| compound | case | theory | E(+1/−1) - E_VBM [eV] | E_CBM - E(+1/−1) [eV] |
|---|---|---|---|---|
| kesterite ZnAg2SiSe4 | hydrogen in an interstitial position (H_i) | HSE06 hybrid DFT | 1.39 | 0.58 |